Computed values

wurtzite aluminum nitride (No. 186) (-1% biaxial strain in the (0001) plane) was studied in LDA, where its reciprocal of the direction-averaged inverse hole effective mass equals 0.770 m_0.
Within PBE, SnSiO4 (No. 65) (on the lattice of SnGeO4) is found to have a reciprocal of the direction-averaged inverse hole effective mass of 1.479 m_0.